Calculated properties

| compound | symmetry | functional | vibrational entropy (50 K) [J/(mol K)] | vibrational entropy (100 K) [J/(mol K)] | vibrational entropy (200 K) [J/(mol K)] | vibrational entropy (298 K) [J/(mol K)] | vibrational entropy (600 K) [J/(mol K)] | vibrational entropy (1000 K) [J/(mol K)] |
|---|---|---|---|---|---|---|---|---|
| BaYCo2O5 | P1, No. 1 | r2SCAN+U | 15.3 | 55.8 | 141.3 | 210.6 | 351.9 | 462.6 |